DFT (r2SCAN) gives AlTi4Se4S4 (space group F-43m, no. 216) a net magnetic moment μ of 0.00 μ_B/atom. DFT (r2SCAN) predicts that SrGaAsO (space group P6_3mc, no. 186) has an in-plane (ab) hole effective mass of 0.39 mₑ and a m_h* along c of 3.3 mₑ. hybrid DFT (HSE06) predicts that Ba vacancy in BaSrO2 (space group R-3m) (remark: further charges may be stable) has a transition level (0/2-) above E_v of 0.76 eV and a transition level (0/2-) below E_c of 3.24 eV. vdW-DF-cx gives SrIn2As2 (space group P63/mmc) a bulk elastic modulus of 48 GPa.